Simulation summary

With r2SCAN+rVV10, we obtain for C7H5I2O2Re [C2/m] a m*_DOS (electrons) of 6.1 m₀, an electron effective density of states (Nc) at 300 K of 3.8e+20 per cm³, an energy separation to the next conduction band of 0.02 eV, an effective mass of holes of 4.7 m₀, a hole DOS mass mdh of 5.5 m₀ and an effective DOS Nv (T = 300 K) of 3.3e+20 per cm³.
With DFT (r2SCAN), we obtain for BaAu₂Al(100) [Pnma, No. 62] (terminated by Al over Ba) a surface energy σ of 0.96 J/m².
Calculations on a native P interstitial (Pᵢ) in InAl₂P₃ [Cc, No. 9] with hybrid DFT (HSE06) yield a (+1/0) defect level above the top of the valence band of 1.16 eV, a (+1/0) defect level below the bottom of the conduction band of 1.16 eV, a (0/−1) defect level above the top of the valence band of 1.27 eV and a (0/−1) defect level below the bottom of the conduction band of 1.05 eV.
With r2SCAN with HSE06 band edges, we obtain for a Li-on-Zn antisite defect (Li_{Zn}) in LiZn(CO₃)(OH) [Pmn2₁, No. 31] (in the growth that favours it most) (remark: further charges may be stable) a formation energy at the VBM for charge state 0 of 1.25 eV and a formation energy at the VBM for charge state -1 of 3.41 eV.
Calculations on Sc₅As₄Se [Immm, No. 71] with DFT (r2SCAN) yield a heat of formation of -1.68 eV per atom.
Calculations on SrHgGeSe₄ [Ama2, No. 40] with r2SCAN+rVV10 yield a Vzz at the Sr nucleus of -2.93 ×10²¹ V/m², a (Vxx − Vyy)/Vzz at the Sr site of 0.86, a Sr quadrupolar coupling constant CQ (absolute value) of 21.6 MHz, a maximum strontium nuclear quadrupole resonance (NQR) frequency of 3.38 MHz, a Vzz at the Ge nucleus of -2.81 ×10²¹ V/m² and a (Vxx − Vyy)/Vzz at the Ge site of 0.81.
With DFT (r2SCAN), we obtain for RuAsTe [P2₁/c, No. 14] an energy offset between the first and second valence bands of 0.56 eV.
Calculations on LaPTe [P2₁/m, No. 11] with r2SCAN+rVV10 yield an absorption cross section per unit volume of a small sphere in water from 400 to 700 nm of 8.0 μm²/μm³ and an absorption cross section per unit volume of a small sphere in water from 700 to 1350 nm of 5.2 μm²/μm³.
Calculations on a native O interstitial (Oᵢ) in Sr₃Ga₄O₉ [P1̄, No. 2] with r2SCAN with HSE06 band edges (remark: further charges may be stable) yield a N_unpaired (q = +1) of 1, a N_unpaired (q = 0) of 0.00 and a N_unpaired (q = -2) of 0.00.
Calculations on YSc₅Sb₆ [C2/m, No. 12] with r2SCAN+rVV10 yield a stiffness coefficient c44 of 56.6 GPa, a stiffness coefficient c55 of 56.3 GPa, a stiffness coefficient c66 of 42.0 GPa, a stiffness coefficient c15 of -19.9 GPa, a stiffness coefficient c25 of 20.0 GPa and a stiffness coefficient c35 of -0.1 GPa.
Calculations on Ba3YIrO6 [R-3c] with DFT (r2SCAN) yield a m*_DOS (electrons) of 3.8 m₀, an electron effective density of states (Nc) at 300 K of 1.9e+20 per cm³, an energy separation to the next conduction band of 0.18 eV, an effective mass of holes of 6.3 m₀, a hole DOS mass mdh of 16 m₀ and an effective DOS Nv (T = 300 K) of 1.6e+21 per cm³.
Calculations on LaAgCd [P6̄m2, No. 187] with DFT (r2SCAN) yield a heat of formation of -0.36 eV per atom.
With hybrid DFT (HSE06), we obtain for YCoIn [C2/m] (remark: doubtful: it relaxed to a cell whose proportions differ from the given one's by over 8%) a heat of formation of -0.14 eV per atom.
Calculations on Rb₂SnI₃Br [Immm, No. 71] with r2SCAN+rVV10 yield a me* of 0.15 m₀.
With r2SCAN with HSE06 band edges, we obtain for a Zn-on-S antisite defect (Zn_{S}) in 6H-ZnS (site 2b at 1/3 2/3 0.96) (remark: further charges may be stable) a zero-phonon energy for hole capture at a centre of charge +1 of 1.75 eV, a dFC (hole capture, initial charge state +1) of 0.57 eV, an average vibrational quantum for hole capture by a center of charge +1 of 23 meV, a lower bound on the electron–phonon coupling strength (Huang–Rhys S) for hole capture at defect charge +1 of 24.5, a classical barrier ΔEb for non-radiative hole capture in the +1 charge state of 0.60 eV and a vertical emission energy for radiative hole capture by the +1 state of 1.17 eV.
With DFT (r2SCAN), we obtain for Pd3Ag2 [P4/mmm] (+2% biaxial strain in the (001) plane) an a of 2.851 Å, a lattice parameter c of 19.58 Å, a theoretical density of 11.16 g/cm3, a nearest-neighbor distance averaged over all atoms of 2.802 Å, a shortest Pd–neighbor distance in the first coordination shell of 2.750 Å and a maximum first-shell Pd–neighbour separation r_max of 2.851 Å.
With r2SCAN+rVV10, we obtain for CaIn₂P₂ [R3̄m, No. 166] (at 600 K) a cutoff frequency for 50% of the phonon heat transport of 46 cm^-1 and a cutoff frequency for 90% of the phonon heat transport of 115 cm^-1.
Calculations on CuZnIrO₄ [Imma, No. 74] with DFT (r2SCAN) yield a SOC-corrected cohesive energy of 4.33 eV per atom.
With r2SCAN+U, we obtain for Cs2Sr2PuO6 [C2/m] a total magnetic moment per atom of 0.18 Bohr magnetons per atom.
Calculations on Li on Mg's site in Mg3BiN [Pm-3m] (in the growth that favours it most) with r2SCAN with HSE06 band edges yield a formation energy for EF in the middle of the band gap of 0.55 eV.
With vdW-DF2, we obtain for MgInVCl6 [P312] a total magnetic moment per atom of 0.22 Bohr magnetons per atom.
Calculations on K₂CaMgAs₂ [P4̄m2, No. 115] with r2SCAN + spin-orbit coupling yield a spin-splitting energy ΔE (VB) of 0.00 meV and a spin-orbit-induced spin splitting in the conduction band of 0.00 meV.
With DFT (r2SCAN), we obtain for Sc₂Co₃Zn [R3̄m, No. 166] a Vzz at the Sc nucleus of -0.93 ×10²¹ V/m², a (Vxx − Vyy)/Vzz at the Sc site of 0.00, a Sc quadrupolar coupling constant CQ (absolute value) of 4.93 MHz, a maximum scandium nuclear quadrupole resonance (NQR) frequency of 1.06 MHz, a Vzz at the Co nucleus of 1.16 ×10²¹ V/m² and a (Vxx − Vyy)/Vzz at the Co site of 0.17.
Calculations on HfNb₂Pd [P4mm, No. 99] with DFT (r2SCAN) yield a 5d orbital population per Hf atom (occupied states) of 2.9, an occupied Hf 5d band centre relative to EF of -2.06 eV, a 4d orbital population per Nb atom (occupied states) of 4.3, an occupied Nb 4d band centre relative to EF of -1.83 eV, a 4d orbital population per Pd atom (occupied states) of 9.2 and an occupied Pd 4d band centre relative to EF of -3.88 eV.
Calculations on 4H-Ag [P63/mmc] (-1.2% uniaxial strain along [11-20]) with DFT-PBEsol yield a minimum optical phonon frequency ω_min at the Γ point (imaginary modes negative) of 51.04 cm^-1.
Calculations on Nb5ZnB2 [I4/mcm] with DFT (r2SCAN) yield an ωp of 3.10 eV, a √⟨v_F²⟩ of 3.07 ×10⁵ m/s, a ρλ of 16.7 ×10⁻¹⁶ Ω m², a lowest Drude plasma frequency of 3.06 eV, an ωp,max of 3.12 eV and an electrical resistivity times electron mean free path (ρ·λ) for transport along the best axis of 16.2 ×10⁻¹⁶ Ω m².
Calculations on InAl₃AsBi₃ [Amm2, No. 38] (on the lattice of InAl3AsSb3) with PET-OMat-S (machine-learned potential) yield a minimum optical phonon frequency ω_min at the Γ point (imaginary modes negative) of 15.68 cm^-1.
Calculations on B1 KF with BEEF-vdW yield a c33 of 54.9 GPa, a c44 of 13.4 GPa and a c66 of 13.4 GPa. Experimentally, KF (Fm-3m) has a C44 of 12.5 GPa (rocksalt).
Calculations on Zr₀.₆₅Ta₀.₂₉Hf₀.₀₆O₂.₁₅ glass with r2SCAN with HSE06's shift (remark: a learned potential made the glass) yield a theoretical optical gap E_opt from Tauc extrapolation of 4.841 eV and a refractive index n at λ = 633 nm of 2.177.
With r2SCAN+rVV10 with HSE06 band edges, we obtain for a N atom occupying a Se lattice site (N_{Se}) in Ga₂TeSe₂ [I4₁md, No. 109] (remark: further charges may be stable) a ZPL of the conduction-band-to-defect transition (initial charge state 0) of 1.83 eV, a lattice reorganization energy λ (e⁻ capture, initial q = 0) of 0.50 eV, an average vibrational quantum for electron capture by a centre of charge 0 of 32 meV, a lower limit of the Huang-Rhys parameter for electron capture at q = 0 of 15.5, a classical energy barrier to non-radiative electron capture by the defect in charge state 0 of 0.89 eV and a PL peak position for radiative electron capture by the 0 charge state of 1.33 eV.
With r2SCAN+rVV10, we obtain for YICl [C2/m, No. 12] an in-plane conduction-band effective mass of 0.94 m₀, a m*_DOS (electrons) of 2.4 m₀, an electron effective density of states (Nc) at 300 K of 9.6e+19 per cm³, an energy distance to the next-lowest conduction band with the same spin orientation of 0.34 eV, an effective mass of holes of 2.8 m₀ and an in-plane effective mass of holes of 2.3 m₀.
Calculations on O vacancy in Hf3GeO8 [P-43m] (site 4e at 0.7 0.7 0.7, in the growth that favours it most) with r2SCAN with HSE06 band edges (remark: further charges may be stable) yield a formation energy for EF in the middle of the band gap of 1.67 eV.